DFT results

formula & symmetry & theory & remark & result \\
\hline
CaLa2SnO & P4/mmm & r²SCAN+rVV10 & - & net magnetic moment 0.6 μB per formula unit \\
ZrTi2O6 & P1 & hybrid DFT (HSE06) & - & total magnetization 0.00 μB per formula unit \\
rhombohedral intermetallic Zr$_3$TaFe$_8$ & R3m & DFT-PBE & - & net magnetic moment 12.20 μB/formula unit \\
tetragonal intermetallic ScMgAl$_2$ & P4/mmm & DFT (r2SCAN) & - & net moment 0.00 μB/formula unit \\
monoclinic Ta$_4$MoSe$_{10}$ (tantalum molybdenum selenide) & Cm & r²SCAN+rVV10 & - & total spin moment per formula unit 1.83 μB \\
cubic AuSb (gold antimonide) & Fm$\bar{3}$m & r²SCAN+rVV10 & - & magnetic moment 0.00 μB per formula unit \\
hexagonal Hf$_2$CN & P6$_3$/mmc & DFT (r2SCAN) & - & net moment 0.00 μB/formula unit \\
tetragonal LiCuBr$_2$ (lithium copper bromide) & I$\bar{4}$2d & DFT (r2SCAN) & - & total magnetization 0.00 μB per formula unit \\
tetragonal intermetallic FePt$_2$Li & P4/mmm & rSCAN & not the ground state & magnetic moment 4.03 μB per formula unit \\
triclinic intermetallic Co$_3$Pt$_6$NiPd$_2$ & P$\bar{1}$ & DFT (LDA) & another spin order may be lower & magnetic moment 8.72 μB per formula unit \\
CsBiV2O7 & Pmc21 & DFT (r2SCAN) & - & total magnetic moment per formula unit 0.00 μB \\
tetragonal Li$_2$Mg$_7$H$_8$Te$_4$ & I$\bar{4}$ & DFT (r2SCAN) & - & magnetic moment 0.00 μB per formula unit \\
rhombohedral Hf$_2$Nb$_2$C$_3$As$_2$ & R$\bar{3}$m & DFT (r2SCAN) & - & total magnetic moment per formula unit 0.00 μB \\
hexagonal disodium diselenide & P6$_3$/mmc & DFT (r2SCAN) & - & net moment 0.00 μB/formula unit \\
trigonal Mn$_2$Co$_3$Ge (manganese cobalt germanide) & P$\bar{3}$m1 & PBEsol+SOC & - & magnetic moment per formula unit 9.00 μB \\
trigonal Ca$_2$LaFe$_3$O$_9$ (calcium lanthanum iron oxide) & P$\bar{3}$m1 & BEEF-vdW & another spin order may be lower & magnetic moment 9.93 μB/formula unit \\
tetragonal CaLaCo$_4$As$_4$ (calcium lanthanum cobalt arsenide) & P4/mmm & DFT (r2SCAN) & - & total magnetic moment 3.61 μB/formula unit \\
BaMn4O7 & P63/m & HSE12s & not the ground state & net magnetic moment 16.00 μB per formula unit \\
orthorhombic V$_2$MnB$_2$ (vanadium manganese boride) & Pnnm & DFT-PBE & - & total magnetic moment 0.00 μB per formula unit \\
orthorhombic intermetallic Co$_9$Pd & Amm2 & DFT (r2SCAN) & - & magnetic moment per formula unit 16.54 μB \\
rhombohedral intermetallic La$_2$Ir$_5$Ga$_2$ & R$\bar{3}$m & DFT (r2SCAN) & - & magnetic moment 0.00 μB/formula unit \\
cubic intermetallic LaAu$_2$Tl & Fm$\bar{3}$m & DFT-PBE & - & total magnetic moment 0.00 μB per formula unit \\
tetragonal Cu$_4$SiPS$_4$ & I$\bar{4}$ & DFT (r2SCAN) & - & net magnetic moment 0.00 μB/formula unit \\
tetragonal AlV$_2$O$_4$ (aluminum vanadium oxide) & I4$_1$/amd & r²SCAN+U & - & total spin moment per formula unit 0.00 μB \\
tetragonal intermetallic CoPdSn$_4$ & P4/mmm & DFT (r2SCAN) & - & total spin moment 0.00 μB per formula unit \\
orthorhombic intermetallic La$_6$MgCu$_2$ & Immm & DFT (r2SCAN) & - & total spin moment 0.00 μB per formula unit \\
NbNi4Be2Si2 & I4/mmm & DFT (r2SCAN) & - & total spin moment 0.00 μB per formula unit \\
LiV26N27 & P-6m2 & DFT (r2SCAN) & - & net magnetic moment 0.00 μB per formula unit \\
alpha-iron(II) sulphate & - & LDA+U & other calculations of this phase find no net moment & net moment m per formula unit 4.00 μ_B \\
tetragonal Rb$_2$ScAlF$_8$ (rubidium scandium aluminum fluoride) & I4/mmm & r²SCAN+rVV10 & - & net moment m per formula unit 0.00 μ_B \\
orthorhombic TiHfZrNbO$_8$ & Pmmm & revPBE & another spin order may be lower & magnetic moment per formula unit 0.57 μB \\
rhombohedral CeSmN$_2$ (cerium samarium nitride) & R$\bar{3}$m & DFT (r2SCAN) & 4f moments left out; the magnetic order is undecided & magnetic moment 0.00 μB/formula unit \\